Calculated properties

According to PBEsol+DMFT, CoRuP$_2$ (P2$_1$/m, No. 11) has an electronic heat capacity coefficient γ of 2.804 mJ/(mol K²).
At the PBEsol+DMFT level, V$_5$Te$_2$ (I4/mmm, No. 139) shows an electronic heat capacity coefficient γ of 25.109 mJ/(mol K²).
According to PBEsol+DMFT, CrNi$_4$ (I4/m, No. 87) has an electronic heat capacity coefficient γ of 26.800 mJ/(mol K²).
At the PBEsol+DMFT level, Ti$_2$Cu$_2$GeSiSb$_2$ (P$\bar{4}$m2, No. 115) shows an electronic heat capacity coefficient γ of 6.312 mJ/(mol K²).
At the PBEsol+DMFT level, NbSeS (R3m, No. 160) ((1,1) superlattice) shows an electronic heat capacity coefficient γ of 5.577 mJ/(mol K²).
According to PBEsol+DMFT, ordered Zr$_{0.5}$Ti$_{0.5}$Si (Amm2, No. 38) has an electronic heat capacity coefficient γ of 1.616 mJ/(mol K²).
According to PBEsol+DMFT, L12-ordered Pt$_3$Ni (sheared by +6.75% between the [110] and [001] axes) has an electronic heat capacity coefficient γ of 26.072 mJ/(mol K²).
At the PBEsol+DMFT level, Zr$_2$VAl$_3$ (R$\bar{3}$m, No. 166) shows an electronic heat capacity coefficient γ of 25.236 mJ/(mol K²).
According to PBEsol+DMFT, Y$_2$FeAl$_6$ (Fm$\bar{3}$m, No. 225) (remark: doubtful: differences from other cells or methods may come from unequal k-meshes, smearings or other settings) has an electronic heat capacity coefficient γ of 19.512 mJ/(mol K²).
According to PBEsol+DMFT, the (100) YTi$_2$Al$_4$ surface (I4/mmm, No. 139) (6.8 Å thick layer) has an electronic heat capacity coefficient γ of 22.295 mJ/(mol K²).
At the PBEsol+DMFT level, Ni3Se4 (Fd-3m) (+0.5% biaxial strain in the (001) plane) shows an electronic heat capacity coefficient γ of 15.533 mJ/(mol K²).
At the PBEsol+DMFT level, PtIrCu$_2$ (Fm$\bar{3}$m, No. 225) shows an electronic heat capacity coefficient γ of 15.916 mJ/(mol K²).
According to PBEsol+DMFT, ReCoGe (P$\bar{6}$2m, No. 189) (constrained to the MnCoGe lattice) has an electronic heat capacity coefficient γ of 11.118 mJ/(mol K²).
According to PBEsol+DMFT, TiAu2 (I4/mmm) (+1.6% uniaxial strain along [100]) has an electronic heat capacity coefficient γ of 8.175 mJ/(mol K²).
At the PBEsol+DMFT level, PtNi (Pmmn, No. 59) (+2% [001] uniaxial strain, lateral dimensions fixed) shows an electronic heat capacity coefficient γ of 18.188 mJ/(mol K²). In experiments on unstrained Pt0.5Ni0.5 (alloy, disordered fcc, Fm-3m), the Sommerfeld coefficient is 12.81 mJ/(mol K²) (polycrystal, disordered, low-temperature specific heat).
At the PBEsol+DMFT level, Sc2PdSb3 (P-4m2) (-0.75% biaxial strain in the (001) plane) shows an electronic heat capacity coefficient γ of 7.602 mJ/(mol K²).